| Compound | Symmetry | Case | Functional | Remark | Result |
|---|---|---|---|---|---|
| film of CoS2(100) on CoAl2O4(100) | - | - | r²SCAN+rVV10 with HSE06 band edges | this method failed a lab check: a barrier's change between two metals on one substrate | n-type SBH 2.80 eV; p-type SBH 2.29 eV |
| ceria (CeO2) | - | oxygen vacancy defect (Vac_O) | DD-RSH-CAM | further charges may be stable | charge-state transition level (2+/+) referenced to the VBM 3.35 eV; charge-state transition level (2+/+) under the CBM 1.59 eV |
| AlFe3Li4O8 | R-3m | - | r²SCAN+U | - | Curie-Weiss temperature θCW 54 K |
| Ag2CoLa5 | Pbam | - | r²SCAN | - | saturation magnetization 0.013 T; spin polarization ratio at the Fermi level 2 % |